Calculated properties

- MgB2C2 in #58: r²SCANh volume 9.2 Å³ per atom